With HSE06 with spin–orbit coupling, we obtain for conduction electrons in CaGaO(BO3) (Ccc2) a Seebeck coefficient S at T = 300 K and doping concentration 1e+18 cm⁻³ of -407 μV K⁻¹, a Seebeck coefficient S at T = 300 K and doping concentration 1e+19 cm⁻³ of -216 μV K⁻¹ and a Seebeck coefficient S at T = 300 K and doping concentration 1e+20 cm⁻³ of -70 μV K⁻¹.